Simulation summary

Within r²SCAN, Au6MnGe in I4/mmm is found to have a total magnetic moment of 4.36 μB/formula unit.
Within r²SCAN, SnHfO3 in Pnma is found to have a total spin moment of 0.00 μB/formula unit.
ThGeSe in P2_1/m was studied in r2SCAN+rVV10, where its total spin moment equals 0.00 μB/formula unit.
Within HSE06, MnTiO4 in P2_1/c is found to have a total spin moment of 0.00 μB/formula unit.
scheelite-type USiO4 was studied in r²SCAN (remark: another spin order may be lower), where its net magnetic moment per formula unit equals 2.00 μB.
Within r²SCAN, TiCuTeO6 in C2 is found to have a net magnetic moment of 0.00 μB/formula unit.
Within TASK, InMn2CuTe4 in I-42m is found to have a total magnetic moment of 0.00 μB/formula unit.
Within r²SCAN, PdNiBaP2 in P4/nmm is found to have a total magnetic moment of 0.00 μB/formula unit.
AlGa2N3 in Imm2 was studied in r2SCAN+rVV10, where its magnetic moment per formula unit equals 0.00 μB.
Ni6Co2FeMn in P2_1/m was studied in HSE06 (remark: doubtful: the run may have ended in a false, metastable or unconverged electronic or spin state; another spin order may be lower), where its net moment equals 15.62 μB per formula unit.
FeMn5Si2 in P-4m2 was studied in r²SCAN, where its net moment equals 3.00 μB/formula unit.
Within r2SCAN+rVV10, Zn10Be3Te13 in R3 is found to have a magnetic moment per formula unit of 0.00 μB.